DFT results

## ordered Sn0.5Si0.5O2 in F-43m
PBE results
unit cell volume: 547.1 Å³
number of atoms in the cell: 24
volume per atom: 22.80 Å³

## MgZnAsI in R-3m
rVV10 results
unit cell volume (hexagonal axes, 24 atoms): 608.2 Å³
volume per atom: 25.34 Å³

## YBiO2Cl2 in P4mm
r2SCAN results
unit cell volume: 106.7 Å³
number of atoms in the cell: 6

## GaAlAsBi in I212121
LDA results
unit cell volume (Z = 4): 419.2 Å³
volume per atom: 26.20 Å³

## CaPdRuGe2 in I-4m2
r2SCAN results
unit cell volume: 181.6 Å³
number of formula units Z: 2

## Hf2TaSe4Te2 in P3m1
rVV10 results
unit cell volume: 238.5 Å³
number of atoms in the cell: 9

## SrNiCuAl in R3m
SCAN results
unit cell volume (hexagonal axes): 240.0 Å³
number of formula units Z: 3

## HgGaAlTe3Se in P1
PET-OMAD-S+D3(BJ) (machine-learned potential) results
unit cell volume: 198.7 Å³
number of atoms in the cell: 7
volume per atom: 28.39 Å³